When CuLaOSe (P4/nmm, tetragonal) is calculated with r2SCANh, the conventional cell volume is 145.2 Å³ and the number of atoms in the cell is 8.
We ran PET-MAD-S 1.6 (machine-learned potential) on Pt2Y (Fd-3m, cubic) and found that its unit cell volume is 445.7 Å³ and its number of atoms in the cell is 24.
When β-berlinite (AlO4P) is calculated with DFT-r2SCAN, the conventional cell volume is 256.1 Å³, the number of atoms in the cell is 18 and the volume per atom is 14.23 Å³.
When Al3AsInPSb2 (Cm, monoclinic) is calculated with DFT-PBEsol, the cell volume V (16 atoms) is 422.6 Å³.
When MgNi2Rb2Se4 (Fmmm, orthorhombic) is calculated with r2SCAN+rVV10, the volume of the conventional unit cell (36 atoms) is 943.9 Å³ and the volume per atom is 26.22 Å³.
We ran PET-OMat-S (machine-learned potential) on OZn and found that its volume of the unit cell is 49.64 Å³ and its number of formula units Z is 2.
When Co3NbP2 (Pmmn, orthorhombic) is calculated with r2SCAN+rVV10, the cell volume V is 417.6 Å³ and the number of atoms in the cell is 36.
When Ta4TiTl3 (Cmmm, orthorhombic) is calculated with DFT-PBEsol, the volume of the unit cell is 302.1 Å³ and the number of formula units Z is 2.
We ran PET-OMAD-S (machine-learned potential) on LuSi2TaO8 (I-4m2) and found that its unit cell volume is 260.3 Å³ and its number of atoms in the cell is 24.
When MnSb2 (I4/mcm, tetragonal) is calculated with DFT-HSE06, the cell volume (12 atoms) is 275.5 Å³ and the volume per atom is 22.96 Å³.
When Bi4CaLa2Pt3 (I-42d, tetragonal) is calculated with DFT-r2SCAN, the unit cell volume (Z = 4) is 1059 Å³.
We ran r2SCAN+rVV10 on AgCuMgSiTe3Se (Pc) and found that its volume of the conventional unit cell (16 atoms) is 439.5 Å³.
When CeClN (P4/nmm, tetragonal) is calculated with DFT-r2SCAN, the unit cell volume is 109.0 Å³ and the number of formula units Z is 2.
When Lu2Pb2Tl (P4/mbm, tetragonal) is calculated with DFT-r2SCAN, the unit cell volume is 279.1 Å³, the number of atoms in the cell is 10 and the volume per atom is 27.91 Å³.
We ran DFT-PBE on BrCl3Na4 (Pm-3m, cubic) and found that its volume of the unit cell is 192.8 Å³ and its number of atoms in the cell is 8.
When Bi2Ca5O2 (P4/mmm, tetragonal) is calculated with BLYP, the volume of the unit cell is 227.5 Å³ and the number of formula units Z is 1.
When AlPd2Y3 (P4/mmm, tetragonal) is calculated with r2SCAN+SOC, the cell volume V (Z = 1) is 133.3 Å³.
When AcKS2 (R-3m, rhombohedral) is calculated with r2SCAN+rVV10, the cell volume V (hexagonal axes, 12 atoms) is 368.0 Å³ and the volume per atom is 30.67 Å³.
When orthorhombic BaF2 (Pnma) is calculated with DFT-r2SCAN, the unit cell volume (Z = 4) is 213.5 Å³.
When Ca3LiN5Si2 (C2/c, monoclinic) is calculated with DFT-r2SCAN, the cell volume (88 atoms) is 1084 Å³.
We ran DFT-r2SCAN on S4Sc5Si (I4/m, tetragonal) and found that its conventional cell volume is 366.0 Å³ and its number of formula units Z is 2.
We ran DFT-r2SCAN on NaCa3CoO6 (C2) and found that its conventional cell volume (22 atoms) is 295.5 Å³ and its volume per atom is 13.43 Å³.
We ran SG4 on N5Sr2Zr2 (P4/mmm, tetragonal) and found that its unit cell volume is 144.2 Å³ and its number of formula units Z is 1.
When CoCrMnO4 (P4122, tetragonal) is calculated with r2SCAN+U, the unit cell volume is 296.2 Å³ and the number of atoms in the cell is 28.
When Al2GaP3 (P3m1, trigonal) is calculated with DFT-r2SCAN, the volume of the conventional unit cell (Z = 1) is 122.6 Å³.
When La3Ni (Pnma, orthorhombic) is calculated with revTPSS, the unit cell volume is 463.5 Å³, the number of atoms in the cell is 16 and the volume per atom is 28.97 Å³.
We ran DFT-r2SCAN on Ag2S3Si (P21/c, monoclinic) and found that its unit cell volume (24 atoms) is 514.4 Å³ and its volume per atom is 21.43 Å³.
When AsCsNi (Pnma, orthorhombic) is calculated with DFT-r2SCAN, the conventional cell volume is 368.3 Å³, the number of atoms in the cell is 12 and the volume per atom is 30.69 Å³.
When CsHgI3 (Pmma) is calculated with r2SCAN+rVV10, the unit cell volume (Z = 2) is 440.3 Å³.
When MgTi5Rh6 (Immm) is calculated with DFT-r2SCAN, the cell volume (24 atoms) is 353.5 Å³.
When CGd2N2O2 (P-3m1, trigonal) is calculated with MACE-MPA-0 (machine-learned potential), the volume of the unit cell (Z = 1) is 104.0 Å³ and the volume per atom is 14.85 Å³.
When CdCl2-type Cl2Ni (R-3m, rhombohedral) is calculated with DFT-PBEsol, the volume of the conventional unit cell (hexagonal axes, 9 atoms) is 183.6 Å³.